zinc-blende lithium bromide was studied in the RPA on a second structure type (on r²SCAN's orbitals), where its relative energy of the rock-salt form by the RPA equals -3 meV per atom.